Li2CuP in F-43m by r²SCAN+rVV10, Reuss's bound at 300 K => BR (300 K, r2SCAN) 70.7 GPa
Y₂Zn₁₅Ga₂ in No. 166 by r²SCAN, Reuss's bound at 300 K => BR (300 K, r2SCAN) 85.5 GPa
Y₁₁Mg₉Ni₄ in No. 65 by r²SCAN, Reuss's bound at 300 K => BR (300 K, r2SCAN) 48.7 GPa
Th₃P₂N₂ in No. 166 by r²SCAN, Reuss's bound at 300 K => BR (300 K, r2SCAN) 112.0 GPa